Computed values

With r²SCAN, we obtain for Cu2ZrTe2Se (C2/m, No. 12) a computed minimum vertical gap between the valence and conduction bands of 0.49 eV and a computed SOC-corrected band gap of 0.24 eV.

With HSE06, we obtain for K2ThW3O12 (R-3m, No. 166) a computed minimum vertical gap between the valence and conduction bands of 3.72 eV, a computed SOC-corrected band gap of 3.34 eV and a computed lowest direct energy gap with spin–orbit effects of 3.34 eV.